compound & space group & theory & remark & magnetic moment [μB/formula unit] \\
\hline
EuCoGe (europium cobalt germanide) & Pnma & PBE+U & another spin order may be lower & 7.0 \\
AgAlO2 & P63/mmc & r2SCAN+rVV10 & - & 0.00 \\
FeCo2Ni intermetallic & P3m1 & WC & another spin order may be lower & 6.30 \\
Tl4BaV2O8 & Cmc21 & r²SCAN & - & 0.00 \\
Na8Si7O18 & R-3c & r²SCAN & - & 0.00 \\
CsScSe2 (cesium scandium selenide) & R-3m & r2SCAN+rVV10 & - & 0.00 \\
FeRu2O6 (iron ruthenium oxide) & P42/mnm & r2SCAN+U & - & 0.00 \\
Fe2Au5As3 (iron gold arsenide) & P1 & r2SCAN+rVV10 & - & 0.14 \\
double perovskite ReMnCa2O6 & - & r²SCAN & - & 0.00 \\
RhCo6Ni5 & P3m1 & GGA-PBE & another spin order may be lower & 14.23 \\
Sc4AgCd3 intermetallic & P4/mmm & r²SCAN & - & 0.00 \\
TlGeSe & R-3m & r2SCAN+rVV10 & - & 0.00 \\
Ni2AlZr2N5 & Pc & r²SCAN & - & 1.0 \\
Fe7CoN2 (iron cobalt nitride) & I4/mmm & PBEsol+SOC & another spin order may be lower & 18.33 \\
Sc3ZrSb2 (scandium zirconium antimonide) & I4/mmm & r²SCAN & the magnetic order is undecided & 0.33 \\
Hf4B2N3 & P-3m1 & r²SCAN & - & 0.00 \\
LiThCu4 intermetallic & F-43m & r²SCAN & - & 0.00 \\
Tm2AgIn intermetallic & P4/mmm & r²SCAN & 4f moments left out & 0.00 \\
Nb40Rb2Sb11Se4I2 & Imm2 & r2SCAN+rVV10 & - & 0.00 \\
RhOs4Ta2TiB2 & P4/mbm & GGA-PBE & - & 0.00 \\
K2NiF4-type strontium orthotitanate & - & r²SCAN & - & 0.00 \\
TaCl3 (tantalum trichloride) & C2/m & revPBE+D3 & - & 0.00 \\
Sc2MgCo2 intermetallic & P4/mbm & r²SCAN & - & 1.65 \\
K2VF6 & Cmcm & PBE+U & another spin order may be lower & 1.00 \\